In$_8$Al$_4$P$_{10}$SbAs in Cm was studied in PBEsol, where its volume of the conventional unit cell equals 1174 Å³ and its number of formula units Z equals 2.
intermetallic WAu$_3$ in Pmmn was studied in PBEsol, where its cell volume equals 132.3 Å³ and its number of formula units Z equals 2.
La4SbBi3 in Pm-3m was studied in PET-MAD-S 1.6 (machine-learned potential), where its conventional cell volume (Z = 1) equals 291.3 Å³ and its volume per atom equals 36.41 Å³.
LuInOSe$_2$ in P4/nmm was studied in r2SCAN, where its conventional cell volume equals 206.5 Å³ and its number of atoms in the cell equals 10.
W$_2$Zr$_2$S$_5$Se$_3$ in P3m1 was studied in r2SCAN+rVV10, where its unit cell volume equals 258.5 Å³ and its number of formula units Z equals 1.
Within MACE-MPA-0+D3(BJ) (machine-learned potential), Ga$_2$TeSe in P-6m2 is found to have a volume of the unit cell of 216.3 Å³, a number of formula units Z of 2 and a volume per atom of 27.04 Å³.
Within r2SCAN, Cs$_{18}$Ti$_4$O$_{17}$ (cesium titanium oxide) in P-1 is found to have a cell volume V of 1011 Å³ and a number of formula units Z of 1.
Within rVV10, AuGaBrI$_3$ in P1 is found to have a volume of the unit cell of 219.9 Å³ and a number of formula units Z of 1.
Within LDA, MgCeRu$_2$P$_2$ (magnesium cerium ruthenium phosphide) in P-3m1 is found to have a unit cell volume (Z = 1) of 94.12 Å³.
Within LDA, Si$_2$GeSn in R3m is found to have a volume of the conventional unit cell (hexagonal axes) of 287.1 Å³ and a number of formula units Z of 3.
Li$_5$H$_4$F in R-3m was studied in HSE06, where its unit cell volume (hexagonal axes) equals 239.8 Å³ and its number of formula units Z equals 3.
BiSbTe in P3m1 was studied in r2SCAN+rVV10, where its unit cell volume (Z = 3) equals 299.8 Å³.
MgCdHgTe$_3$ (magnesium cadmium mercury telluride) in C222 was studied in PBEsol, where its unit-cell volume (24 atoms) equals 817.3 Å³.
Within PBEsol, Mg2Pd in P6222 is found to have a volume of the unit cell of 336.0 Å³ and a number of formula units Z of 6.
W$_6$AlGe (tungsten aluminum germanide) in Pm-3 was studied in r2SCAN, where its unit cell volume equals 122.5 Å³, its number of formula units Z equals 1 and its volume per atom equals 15.31 Å³.
Within r2SCAN, intermetallic NiAu$_4$Li in P4/mmm is found to have a unit-cell volume of 93.29 Å³ and a number of atoms in the cell of 6.